PdPtHg2 (space group P4/mmm) was studied in r²SCAN, where its cell volume (4 atoms) equals 70.16 Å³. NaSr$_{3}$RuO$_{6}$ (space group R$\bar{3}$c) was studied in r²SCAN, where its unit cell volume (hexagonal axes, Z = 6) equals 924.7 Å³ and its volume per atom equals 14.01 Å³. Within HSE06+D3(BJ), VS$_{2}$ (space group R$\bar{3}$m) is found to have a unit cell volume (hexagonal axes) of 153.8 Å³ and a number of formula units Z of 3. Tl$_{2}$PdClBr$_{3}$ (space group Amm2) was studied in MACE-MPA-0 (machine-learned potential), where its unit cell volume (14 atoms) equals 521.5 Å³. Th$_{4}$Si$_{3}$S (space group I4/mmm) was studied in r²SCAN+rVV10, where its unit cell volume (Z = 2) equals 424.2 Å³. SrCuAsF (space group P4/nmm) was studied in r²SCAN+D3(BJ)-ATM, where its unit cell volume (8 atoms) equals 143.0 Å³. NaZnSb (space group F$\bar{4}$3m) was studied in r²SCAN+D3(BJ), where its volume of the conventional unit cell equals 289.7 Å³ and its number of atoms in the cell equals 12. UZrSe$_{4}$ (space group C2/m) was studied in r²SCAN+rVV10, where its conventional cell volume (Z = 2) equals 342.1 Å³ and its volume per atom equals 28.51 Å³.